Ba2VS4 (0 1 0) surface [P21/m, #11], terminated by half a layer of S over Ba2VS2 and 2 S by r2SCAN+rVV10 => computed Eg(surface) 0.22 eV
La2YSn2 [P4/mbm] by r²SCAN => electric field gradient Vzz at La 6.68 ×10²¹ V/m², EFG asymmetry (La) 0.16, unsigned quadrupole coupling constant (QCC) of La 33.3 MHz, frequency of the uppermost La NQR line 7.11 MHz, electric field gradient Vzz at Y 5.66 ×10²¹ V/m², EFG asymmetry (Y) 0.00